With DFT-r2SCAN, we obtain for U3TaC4 (P2/c) a Js of 0.26 T. Calculations on TaCrZn (R-3m) with DFT-r2SCAN yield a Js of 0.12 T and a DOS spin polarization at EF of -25 %. Calculations on Ca3LaMg4 (P4/mmm) with DFT-r2SCAN yield a Js of 0.020 T and a DOS spin polarization at EF of 7 %. Calculations on NpRh2Ge2 (I4/mmm) with DFT-r2SCAN yield a Js of 0.55 T and a DOS spin polarization at EF of 13 %.